Computed values

* Ra2UO4 (Pbam): r2SCAN+U average QTAIM atomic volume of Ra 27.7 Å^3, average QTAIM atomic volume of U 18.2 Å^3, average QTAIM atomic volume of O 16.3 Å^3